With DFT-r2SCAN, we obtain for rock salt yttrium monosulfide an average QTAIM charge of Y of 1.73 e and an average QTAIM charge of S of -1.73 e.

With DFT-r2SCAN, we obtain for Sc$_2$RhIrAl$_4$ [Amm2, #38] an average QTAIM charge of Sc of 1.60 e, an average QTAIM charge of Rh of -3.70 e, an average QTAIM charge of Ir of -4.30 e and an average QTAIM charge of Al of 1.20 e.

Calculations on CeP5 [P21/m] with DFT-r2SCAN yield an average QTAIM charge of Ce of 1.74 e and an average QTAIM charge of P of -0.35 e.

Calculations on AuTeBr [P21/c] with r2SCAN+rVV10 yield an average QTAIM charge of Au of -0.03 e, an average QTAIM charge of Te of 0.44 e and an average QTAIM charge of Br of -0.41 e.

With DFT-r2SCAN, we obtain for LaNi$_5$P$_3$ [Cmcm, #63] an average QTAIM charge of La of 1.58 e, an average QTAIM charge of Ni of 0.07 e and an average QTAIM charge of P of -0.65 e.

Calculations on C$_{10}$H$_2$Ag$_4$O$_8$ [P2$_1$/c, #14] with r2SCAN+rVV10 yield an average QTAIM charge of Ag of 0.68 e, an average QTAIM charge of H of 0.13 e, an average QTAIM charge of C of 0.68 e and an average QTAIM charge of O of -1.22 e.

Calculations on Co$_7$Sb$_2$O$_{12}$ [C2, #5] with r2SCAN+U yield an average QTAIM charge of Co of 1.38 e, an average QTAIM charge of Sb of 3.00 e and an average QTAIM charge of O of -1.30 e.

Calculations on BaPd2SnP [P4/nmm] with DFT-r2SCAN yield an average QTAIM charge of Ba of 1.27 e, an average QTAIM charge of Pd of -0.45 e, an average QTAIM charge of Sn of 0.16 e and an average QTAIM charge of P of -0.53 e.